First-principles data

At the r²SCAN + spin-orbit coupling level, electrons in X2-yttrium oxyorthosilicate shows a (S²σ/τ)_max at T = 300 K of 3.1 ×10¹⁰ W/(m K² s), a (S²σ/τ)_max at T = 600 K of 7.1 ×10¹⁰ W/(m K² s) and a (S²σ/τ)_max at T = 900 K of 11 ×10¹⁰ W/(m K² s). At the HSE06 + spin-orbit coupling level, electrons in potassium aurate(III) (KAuO₂) (space group Pmmm) shows a (S²σ/τ)_max at T = 300 K of 10 ×10¹⁰ W/(m K² s), a (S²σ/τ)_max at T = 600 K of 31 ×10¹⁰ W/(m K² s) and a (S²σ/τ)_max at T = 900 K of 55 ×10¹⁰ W/(m K² s).